Calculated properties

SnGe<sub>2</sub>O<sub>5</sub> (space group P-1) | r2SCAN+rVV10 | conventional cell volume (32 atoms) 371.5 Å³ | volume per atom 11.61 Å³
InPdMg<sub>2</sub> (space group P4/mmm) | MS2 | conventional cell volume (Z = 1) 73.25 Å³
IrSCl (space group P3m1) | LDA | conventional cell volume (3 atoms) 55.60 Å³ | volume per atom 18.53 Å³
Mo<sub>3</sub>NbSe<sub>8</sub> (space group Pmm2) | GFN1-xTB (tight binding) (remark: doubtful: it relaxed to a cell whose proportions differ from the given one's by over 8%) | conventional cell volume (Z = 1) 230.7 Å³
UCu<sub>2</sub>Ba<sub>2</sub>Se<sub>5</sub> (space group C2/m) | r2SCAN+rVV10 | conventional cell volume (20 atoms) 516.0 Å³ | volume per atom 25.80 Å³
Pd<sub>3</sub>Se<sub>8</sub> (space group R-3) | r2SCAN | conventional cell volume (hexagonal axes) 710.5 Å³ | number of formula units Z 3
BaCaPd (space group P21/m) | HISS | conventional cell volume (Z = 2) 232.6 Å³
hexagonal CrSi<sub>2</sub> | r2SCAN | conventional cell volume 104.3 Å³ | number of formula units Z 3 | volume per atom 11.59 Å³